First-principles data

Crystal	Space group	Case	lab value	Functional	Result
monoclinic ScCuSeS	C2/m, no. 12	-	-	r2SCAN meta-GGA	lattice vibrational entropy at 50 K 12.0 J/(mol K); lattice vibrational entropy at 100 K 41.2 J/(mol K); lattice vibrational entropy at 200 K 92.4 J/(mol K); lattice vibrational entropy at 298 K 128.0 J/(mol K); lattice vibrational entropy at 600 K 194.8 J/(mol K); lattice vibrational entropy at 1000 K 245.2 J/(mol K)
cubic Ru3La5Ge2	I2_13, no. 199	-	-	r2SCAN meta-GGA	E above hull 9 meV atom⁻¹; cohesive energy 5.21 eV atom⁻¹; total density of states (TDOS) at EF 0.97 per eV per atom; band-structure Sommerfeld coefficient γ_band 22.8 mJ/(mol K²); mass per unit volume 7.85 g cm⁻³
cubic MnMoAs	P-43m, no. 215	-0.75% uniaxial strain along [110]	-	PBEsol+DMFT	Sommerfeld coefficient 2.229 mJ/(mol K²)
MgMoB4	Immm	-	-	r2SCAN meta-GGA	E above hull 0.0 meV atom⁻¹; cohesive energy 5.70 eV atom⁻¹; total density of states (TDOS) at EF 0.22 per eV per atom; band-structure Sommerfeld coefficient γ_band 3.06 mJ/(mol K²); mass per unit volume 5.13 g cm⁻³
triclinic Ag2RbAsCl8	P-1, no. 2	-	-	r2SCAN+rVV10	E above hull 96 meV atom⁻¹; cohesive energy 2.65 eV atom⁻¹; total density of states (TDOS) at EF 0.13 per eV per atom; band-structure Sommerfeld coefficient γ_band 3.7 mJ/(mol K²); mass per unit volume 3.60 g cm⁻³
pure-silica chabazite (SiO2)	R-3m	-	SiO2 (α): heat capacity 44.43 J/(mol K) (298 K)	r2SCAN meta-GGA	CV at 50 K 7.5 J/(mol K); CV at 100 K 16.8 J/(mol K); CV at 200 K 33.0 J/(mol K); CV at 298 K 44.1 J/(mol K); CV at 600 K 62.1 J/(mol K); CV at 1000 K 69.3 J/(mol K)
double perovskite RuTbSr2O6	-	-	-	r2SCAN meta-GGA	CV at 50 K 41 J/(mol K); CV at 100 K 100 J/(mol K); CV at 200 K 170 J/(mol K); CV at 298 K 203 J/(mol K); CV at 600 K 236 J/(mol K); CV at 1000 K 244 J/(mol K)
monoclinic AuSbO4	C2/c, no. 15	-	-	r2SCAN meta-GGA	lowest Γ-point phonon frequency excluding acoustic modes (imaginary reported as negative) 92.04 cm⁻¹; thermodynamic Grüneisen parameter γth at 300 K 0.355; Cp(300 K) 110.88 J/(mol K); 298.15 K entropy 121.38 J/(mol K)